{"formula": "Ca4 Hf1 O12 Sn3", "sg": "P1̄, no. 2", "xc": "LDA", "cell volume V (20 atoms) [Å³]": 241.6}
{"formula": "SeI2", "sg": "P42/mnm", "xc": "rev-vdW-DF2", "unit cell volume [Å³]": 244.3, "number of formula units Z": 2}
{"formula": "vacancy-ordered double perovskite Rb₂TeBr₆", "sg": "Fm3̄m, no. 225", "xc": "r2SCAN+rVV10", "unit cell volume [Å³]": 1225, "number of atoms in the cell": 36}
{"formula": "Au3 K1 Na2 P1 Sb1", "sg": "R3m, no. 160", "xc": "SCAN", "unit cell volume (hexagonal axes, Z = 3) [Å³]": 585.6, "volume per atom [Å³]": 24.40}
{"formula": "O4 Pu1 Tl1", "sg": "P2₁/c, no. 14", "xc": "r2SCAN", "volume of the unit cell [Å³]": 201.2, "number of atoms in the cell": 12}
{"formula": "Ge2 Ru3 Sc3 Si1", "sg": "P6̄2m, no. 189", "xc": "PBEsol", "cell volume V (Z = 1) [Å³]": 138.9}
{"formula": "HfSi2S6", "sg": "P-31m", "xc": "rev-vdW-DF2", "unit cell volume (Z = 1) [Å³]": 180.2}
{"formula": "UCu5", "sg": "F-43m", "xc": "r2SCAN", "cell volume V (Z = 4) [Å³]": 345.6}